DFT results

Formula, Symmetry, System, Theory, Result
In2Mn3F8, C2/m, -, r2SCAN+U+rVV10, bulk modulus 20 GPa
CeLi2Se3, C2/m, -, r2SCAN, energy above hull 33 meV/atom; cohesive energy 4.09 eV/atom; density 4.68 g/cm³
Ca10V3O24P3F2, P-6, -, r2SCAN, mean phonon frequency (Ca) 207 cm-1; mean phonon frequency (V) 434 cm-1; mean phonon frequency (P) 642 cm-1; mean phonon frequency (O) 461 cm-1; mean phonon frequency (F) 222 cm-1
Cu2Na4S3, I41/a, -, r2SCAN, energy above hull 2 meV/atom; cohesive energy 3.29 eV/atom; density 2.58 g/cm³
Rb2CdO2, Pbcn, -, r2SCAN, electronic permittivity 3.43; ionic permittivity 6.77; refractive index 1.85; birefringence 0.168; reflectance below the gap 0.089; electronic polarisability 11.3 Å³ per formula unit
MgHf2Au3, P4/mmm, -, N12, lowest optical phonon at the zone centre (negative if imaginary) 59.68 cm⁻¹
AgPd2Ge, P4/mmm, -, MACE-MPA-0 (machine-learned potential), shear modulus (Hill average) 28.69 GPa; Young's modulus (Hill average) 79.88 GPa; elastic constant C11 165.3 GPa; elastic constant C12 81.34 GPa; elastic constant C13 120.4 GPa; elastic constant C33 140.4 GPa
Cs2RbP2, C2/c, -, HSE06, calculated band gap 0.5 eV
Mn2Ca3N4, C2/m, -, r2SCAN, log moment slope with log volume 0.68; hydrostatic bulk modulus 94.2 GPa
AmTh4O10, I4/mmm, -, r2SCAN, volume 14 Å³ per atom
GaYSr, Pnma, -, r2SCAN, "electrons per atom (filled shells, Y 4d) 2.0; band centre from the valence band top (filled shells, Y 4d) -1.29 eV; electrons per atom (filled shells, Ga 4s) 1.3; band centre from the valence band top (filled shells, Ga 4s) -5.76 eV; electrons per atom (filled shells, Ga 4p) 3.2; band centre from the valence band top (filled shells, Ga 4p) -1.08 eV"
thorium nitride fluoride, R-3m, +0.75% (0001) biaxial strain, HSE06, volume 16 Å³ per atom